According to r2SCAN+D4, GaAl<sub>2</sub>Te<sub>3</sub> (C2/m, No. 12) has a cell volume of 755.8 Å³, a number of atoms in the cell of 24 and a volume per atom of 31.49 Å³.
At the r²SCAN level, L10 CrPt shows a cell volume of 28.58 Å³ and a number of formula units Z of 1.
At the r²SCAN level, defect chalcopyrite HgAl<sub>2</sub>Te<sub>4</sub> shows a cell volume (14 atoms) of 461.0 Å³.
According to SevenNet-l3i5 (machine-learned potential), AgInTe<sub>2</sub> (P2<sub>1</sub>, No. 4) has a cell volume (Z = 4) of 562.5 Å³.
At the PBEsol level, BaInGa<sub>3</sub> (I-4m2, No. 119) shows a cell volume (10 atoms) of 234.9 Å³.
At the r2SCAN+rVV10 level, SnO(SO4) (C2/c) shows a cell volume (Z = 4) of 362.0 Å³ and a volume per atom of 12.93 Å³.
According to SevenNet-0 (machine-learned potential), Ti<sub>3</sub>CoRu<sub>2</sub>Si<sub>3</sub> (Amm2, No. 38) has a cell volume (18 atoms) of 250.8 Å³.
At the PBEsol level, AgNiPCl (R3m, No. 160) shows a cell volume (hexagonal axes, Z = 3) of 195.9 Å³ and a volume per atom of 16.33 Å³.